Simulation summary

Task: estimate the MACE-MPA-0 (machine-learned potential) result for Pb3SnO6 (R-3).
Answer: conventional cell volume (hexagonal axes) 452.1 Å³, number of atoms in the cell 30 and volume per atom 15.07 Å³

Q: What does rigid-ion Morse (force field) give for ordered SrZr0.5Ti0.5O3 (P4mm) (remark: doubtful)?
A: The volume of the unit cell (10 atoms) is 133.2 Å³ and the volume per atom is 13.31 Å³.

Q: What does r2SCAN give for Ca2CdPSb (Cmc21)?
A: The cell volume V is 541.7 Å³ and the number of formula units Z is 4.

Q: What does HSE06 give for CaY2Ru (P4/mmm)?
A: The volume of the unit cell (Z = 1) is 114.3 Å³.

Task: estimate the PBEsol result for TiCuB (R-3m).
Answer: unit-cell volume (hexagonal axes, Z = 6) 205.2 Å³ and volume per atom 11.40 Å³

Task: estimate the PBEsol result for CuScSe2 (P3m1).
Answer: cell volume V 80.92 Å³ and number of formula units Z 1

Task: estimate the HSE06 result for Rb2KIrBr6 (Fm-3m).
Answer: volume of the conventional unit cell (Z = 4) 1400 Å³

Q: What does r2SCAN give for Sc2Zn15Al2 (R-3m)?
A: The volume of the conventional unit cell (hexagonal axes) is 860.1 Å³ and the number of formula units Z is 3.

Task: estimate the CHGNet 0.3.0 (machine-learned potential) result for ordered Ba0.5Sr0.5TiO3 (Fm-3m).
Answer: cell volume 508.1 Å³, number of atoms in the cell 40 and volume per atom 12.70 Å³

Task: estimate the PBEsol+D3 result for AlBP2 (P-4m2).
Answer: conventional cell volume 63.05 Å³ and number of atoms in the cell 4

Q: What does r2SCAN give for Pr2ONI (I-4m2)?
A: The volume of the unit cell (10 atoms) is 244.2 Å³.

Task: estimate the PBEsol result for ordered TaGe0.5Sn0.5 (P-6m2).
Answer: cell volume V (8 atoms) 211.8 Å³ and volume per atom 26.47 Å³

Q: What does CHGNet 0.3.0 (machine-learned potential) give for UCuSn (P63/mmc)?
A: The cell volume (Z = 2) is 119.6 Å³.

Q: What does PET-OMat-S+D3(BJ) (machine-learned potential) give for Au2H2SeS (Cm) (remark: doubtful: it relaxed to a cell whose proportions differ from the given one's by over 8%)?
A: The volume of the conventional unit cell is 226.0 Å³, the number of formula units Z is 2 and the volume per atom is 18.84 Å³.

Q: What does optB88-vdW give for ZrZnAl2 (P4/mmm)?
A: The volume of the unit cell is 67.93 Å³, the number of atoms in the cell is 4 and the volume per atom is 16.98 Å³.

Task: estimate the MACE-MPA-0 (machine-learned potential) result for Ni5Co2Sn (I4/mmm).
Answer: conventional cell volume (16 atoms) 192.1 Å³ and volume per atom 12.01 Å³

Q: What does PBEsol give for Au2ZnSnS4 (I-42m)?
A: The volume of the unit cell is 353.5 Å³, the number of formula units Z is 2 and the volume per atom is 22.09 Å³.

Task: estimate the vdW-DF-C09 result for Hf2SSe2Te (Cm).
Answer: unit cell volume 299.6 Å³ and number of formula units Z 2

Task: estimate the r2SCAN result for AgZnGaS3 (I-42d).
Answer: volume of the conventional unit cell (Z = 8) 999.4 Å³ and volume per atom 20.82 Å³

Task: estimate the PET-OMat-S (machine-learned potential) result for magnesium gallium selenide (MgGa2Se4) (P-42m).
Answer: volume of the conventional unit cell 183.1 Å³, number of formula units Z 1 and volume per atom 26.16 Å³

Task: estimate the PBEsol+U result for SnSiO4 (Cmmm).
Answer: unit cell volume (12 atoms) 120.9 Å³ and volume per atom 10.08 Å³

Task: estimate the PBEsol result for copper niobium selenide (Cu3NbSe4) (I-42m).
Answer: conventional cell volume (Z = 2) 339.7 Å³

Task: estimate the r2SCAN result for Ca3LaPd4 (P4/mmm).
Answer: cell volume V 179.3 Å³ and number of atoms in the cell 8

Q: What does r2SCAN give for MgAl2Te4 (Ama2)?
A: The unit cell volume (28 atoms) is 921.6 Å³.

Task: estimate the r²SCAN+U result for NiTiMoO6 (P-1).
Answer: cell volume (18 atoms) 228.6 Å³ and volume per atom 12.70 Å³

Q: What does MEAM (force field) give for Mn3Fe5 (Cmm2)?
A: The unit cell volume (16 atoms) is 191.2 Å³ and the volume per atom is 11.95 Å³.

Q: What does PBEsol give for RbBiTi2O6 (R3)?
A: The volume of the unit cell (hexagonal axes) is 377.7 Å³ and the number of atoms in the cell is 30.

Task: estimate the PBE result for Ga4AlAs5 (I-4).
Answer: cell volume V 474.0 Å³ and number of formula units Z 2

Q: What does r2SCAN give for W3Pb (Pmmn)?
A: The conventional cell volume is 1573 Å³ and the number of atoms in the cell is 80.

Q: What does PBEsol give for InGaAlP3 (P3m1)?
A: The unit cell volume is 262.4 Å³ and the number of formula units Z is 2.

Q: What does LDA give for Pb3S2Te (Cmmm)?
A: The volume of the unit cell is 664.4 Å³ and the number of atoms in the cell is 24.

Q: What does r2SCAN give for YSbSiO6 (P312)?
A: The unit cell volume is 104.1 Å³ and the number of formula units Z is 1.